WMo₂O₆ (space group P4₂/mnm) (temperature: 300) was studied in r2SCAN+U (remark: without scattering by spins), where its lattice thermal conductivity along the most conductive direction at 300 K (BTE, r2SCAN+U) equals 26.67 W/(m K), its r2SCAN+U BTE mean phonon thermal conductivity at 300 K neglecting phonon-isotope scattering equals 26.60 W/(m K), its BTE-calculated LTC along the a axis at 300 K using r2SCAN+U equals 26.67 W/(m K), its r2SCAN+U phonon thermal conductivity in the b direction at 300 K from the Boltzmann transport equation equals 26.67 W/(m K) and its κ_L along c at 300 K (r2SCAN+U, phonon BTE) equals 23.96 W/(m K).
Within r2SCAN+U, NiPtRh₂O₆ (space group R3) (temperature: 300) (remark: without scattering by spins) is found to have a lattice thermal conductivity along the most conductive direction at 300 K (BTE, r2SCAN+U) of 37.35 W/(m K), a r2SCAN+U BTE mean phonon thermal conductivity at 300 K neglecting phonon-isotope scattering of 37.10 W/(m K), a BTE-calculated LTC along the a axis at 300 K using r2SCAN+U of 37.35 W/(m K), a r2SCAN+U phonon thermal conductivity in the b direction at 300 K from the Boltzmann transport equation of 37.35 W/(m K) and a κ_L along c at 300 K (r2SCAN+U, phonon BTE) of 35.22 W/(m K).